Fe2ThSi2 (I4/mmm) by DFT-PBE -> volume 15.7 Å³ per atom